Simulation summary

Within r2SCAN + spin-orbit coupling, electrons in MgZn3W4O16 (P2) is found to have a Seebeck coefficient α for a doping density of 1e+18/cm³ at 900 K of -740 uV/K, a Seebeck coefficient α for a doping density of 1e+19/cm³ at 900 K of -542 uV/K, a Seebeck coefficient α for a doping density of 1e+20/cm³ at 900 K of -346 uV/K and a Seebeck coefficient α for a doping density of 1e+21/cm³ at 900 K of -163 uV/K.